In the lab, Au on ZrO2 shows a Schottky barrier for electrons of 3.5 eV (ALD film on (100) Si, internal photoemission). According to r2SCAN+rVV10 with HSE06 band edges, Au(001) on ZrO2(001) (tetragonal zirconia structure) has a ΦBn of 1.48 eV. At the r2SCAN+rVV10 level, Ba₆Si₂I₃Cl (C2/m, #12) shows an avg. Bader vol. (Ba) of 31.8 Å³, an avg. Bader vol. (Si) of 51.8 Å³, an avg. Bader vol. (I) of 55.2 Å³ and an avg. Bader vol. (Cl) of 35.9 Å³. At the PBEsol level, Mg₂AsSbO₆ (R3̄, #148) (remark: doubtful: two programs disagree under PBEsol) shows a lowest optical phonon frequency at Γ (imaginary shown as negative) of -105.9 cm^-1. At the r2SCAN+rVV10 level, La₁₀Bi₃Te₃ (P6̄2m, #189) shows an ε2^inter(3 eV) of 9.8 and an ε2^inter(5 eV) of 9.9.